Compound; Space group; Case; Method; Remark; Result
Ni5PdZn6; Cmmm, no. 65; -; r²SCAN; -; "mean atoms-in-molecules (AIM) charge on Ni -0.21 e; mean atoms-in-molecules (AIM) charge on Pd -0.57 e; mean atoms-in-molecules (AIM) charge on Zn 0.27 e"
olivine-type NaYGeO4; -; T = 600 K; r²SCAN; -; "lattice contribution to the thermal conductivity 2.6 W/m·K; lattice thermal conductivity κ_l in the absence of isotopic disorder 2.7 W/m·K; lattice thermal conductivity including grain-boundary scattering (100 nm grains) 2.2 W/m·K; phonon thermal diffusivity D_ph 0.95 mm²/s; C_V per unit volume 2.78 MJ/(m³ K); heat-capacity-weighted anharmonic phonon linewidth as a percentage of frequency 4.5"
NiCo2O6; Cmce; -; r2SCAN+U+rVV10; -; conduction-band effective mass 2.00 m0
NiPt3Cu8; P-3m1, no. 164; -; EAM (force field); without LO-TO splitting; top zone-centre optical mode 272 cm-1
CaRuPF; P4/nmm; -; r²SCAN; -; "optical reflectivity R at 450 nm 38 %; optical reflectivity R at 550 nm 44 %; optical reflectivity R at 633 nm 40 %; optical reflectivity R at 650 nm 40 %"
largely disordered Pb3Ca on amorphous ZrO2; -; -; r²SCAN; a learned potential made the glass; "vacuum work function of the separated metal slab 3.004 eV; ideal work of separation with unrelaxed surfaces 1.753 J m⁻²"
cubic SrTiO3; Pm-3m; Rh substituting for Sr, 1 in 8; r²SCAN; doubtful: the cell's symmetry or starting geometry may have kept it from a lower structure; ΔE_sub 9.12 eV
Ta4MoSi3; I4/mcm; -; PBEsol; -; formation energy -0.61 eV atom⁻¹
cubic ZnSe (110) covered by rhombohedral MoS2 (0001); -; -; r2SCAN+rVV10; -; "W_sep 0.24 J m⁻²; d_min (film–substrate) 3.44 Å; interface dipole potential 0.05 eV"
InBiO4; P2/c, no. 13; Zn_In defect, site fraction 1/4; HSE06; -; "calculated largest spacing between adjacent energy levels near the Fermi level 0.940 eV; calculated energy gap between occupied and unoccupied states 0.940 eV; net spin magnetic moment per cell 1 μ_B; largest on-site spin moment 0.439 μ_B"
CuAl2S4; P-42m, no. 111; -; r²SCAN; -; "μ_Cu 0.34 μ_B; μ_S 0.11 μ_B"
LiSrRhH6; F-43m, no. 216; -; r2SCAN shifted to the HSE06 gap; -; "direct absorption edge (α = 10 μm⁻¹) 5.21 eV; absorption coefficient at 589 nm from direct transitions 0.00 per μm; ideal solar conversion efficiency of a 0.5 micron thick PV cell without phonon-assisted absorption 0.0 %"
filled skutterudite NdRu4P12; -; -; r²SCAN; -; "number of electrons in occupied 5d states per Nd atom 2.1; DOS-weighted average of E − E_F over occupied Nd 5d states -3.96 eV; number of electrons in occupied 4d states per Ru atom 7.4; DOS-weighted average of E − E_F over occupied Ru 4d states -2.46 eV; number of electrons in occupied 3p states per P atom 3.4; DOS-weighted average of E − E_F over occupied P 3p states -3.95 eV"
CaBi2Te4; R-3m, no. 166; -; vdW-DF-cx; -; total magnetic moment per atom 0.00 Bohr magnetons per atom
Cr (110)/CaTiO3 (001) interface; -; -; r2SCAN+rVV10 with HSE06 band edges; -; Φ_Bn 0.00 eV
BaLa3Au4; Pm; -; r²SCAN; -; "44 component of the elastic stiffness tensor in Voigt notation 19.0 GPa; 55 component of the elastic stiffness tensor in Voigt notation 12.9 GPa; 66 component of the elastic stiffness tensor in Voigt notation 21.8 GPa; 15 component of the elastic stiffness tensor in Voigt notation -0.8 GPa; 25 component of the elastic stiffness tensor in Voigt notation 0.2 GPa; 35 component of the elastic stiffness tensor in Voigt notation 2.4 GPa"